Computed values

Q: What does HSE06 give for PbMg2As2O8 (R-3)?
A: The unit cell volume (hexagonal axes, 39 atoms) is 487.0 Å³ and the volume per atom is 12.49 Å³.

Q: What does r2SCAN give for MgRh2IrGe2 (Pnma)?
A: The unit cell volume is 362.6 Å³ and the number of atoms in the cell is 24.

Q: What does PBEsol give for FeCo3 (C2/c)?
A: The unit cell volume (Z = 4) is 169.4 Å³.

Task: estimate the r²SCAN+SOC result for LaPt2AgSi2 (P-3m1).
Answer: unit cell volume (Z = 1) 112.0 Å³

Q: What does SevenNet-l3i5 (machine-learned potential) give for ZrGeO4 (P4/nbm)?
A: The unit cell volume (Z = 2) is 128.8 Å³.

Q: What does r²SCAN+rVV10 give for PdHBr (P3m1)?
A: The unit cell volume is 158.7 Å³, the number of atoms in the cell is 9 and the volume per atom is 17.63 Å³.

Task: estimate the r²SCAN+U result for Fe2Ti6O15 (Pmm2).
Answer: unit cell volume (Z = 1) 255.3 Å³ and volume per atom 11.10 Å³

Task: estimate the r²SCAN+D3(BJ) result for BiHBr2 (P63/mmc).
Answer: unit cell volume 189.4 Å³ and number of atoms in the cell 8

Task: estimate the MS2 result for CuAgBr2 (P-4m2).
Answer: unit cell volume 104.4 Å³, number of atoms in the cell 4 and volume per atom 26.10 Å³

Q: What does r²SCAN+rVV10 give for Ti2SeS2 (Cc)?
A: The unit cell volume (Z = 8) is 726.8 Å³ and the volume per atom is 18.17 Å³.

Q: What does TM give for ScAl2N3 (Immm)?
A: The unit cell volume is 112.9 Å³ and the number of atoms in the cell is 12.

Q: What does HISS give for Ca2Co2BSi (C2/m)?
A: The unit cell volume is 208.8 Å³ and the number of atoms in the cell is 12.

Q: What does MACE-MPA-0 (machine-learned potential) give for LaGa2AlSb4 (C2/m)?
A: The unit cell volume (16 atoms) is 423.1 Å³.

Task: estimate the PBE result for MgZn2O3 (C2).
Answer: unit cell volume 296.7 Å³, number of formula units Z 4 and volume per atom 12.36 Å³

Task: estimate the r2SCAN result for UPt (Cmcm).
Answer: unit cell volume 183.2 Å³, number of formula units Z 4 and volume per atom 22.90 Å³

Task: estimate the PBE result for La8Rh3Co2C12 (C2/m).
Answer: unit cell volume (50 atoms) 839.5 Å³ and volume per atom 16.79 Å³

Task: estimate the PBEsol result for CoRhPtNi (Pmmm).
Answer: unit cell volume 50.52 Å³ and number of formula units Z 1

Q: What does TM give for Ba2SeS (P4/mmm)?
A: The unit cell volume is 136.9 Å³ and the number of formula units Z is 1.

Q: What does r2SCAN give for LaAl3O6 (C2/c)?
A: The unit cell volume (40 atoms) is 522.0 Å³ and the volume per atom is 13.05 Å³.

Task: estimate the r2SCAN result for LuGa3 (P63/mmc).
Answer: unit cell volume 146.2 Å³, number of atoms in the cell 8 and volume per atom 18.27 Å³

Q: What does PET-OMat-S (machine-learned potential) give for Hf2RuNi (I4/mmm)?
A: The unit cell volume (8 atoms) is 132.8 Å³.

Task: estimate the LDA result for AlBNSb (P3m1).
Answer: unit cell volume 60.57 Å³, number of formula units Z 1 and volume per atom 15.14 Å³

Q: What does PBEsol give for Cd3Sn3S4Se2 (C2/m)?
A: The unit cell volume is 544.8 Å³ and the number of formula units Z is 2.

Task: estimate the revPBE result for InYO3 (P3m1).
Answer: unit cell volume (Z = 1) 67.74 Å³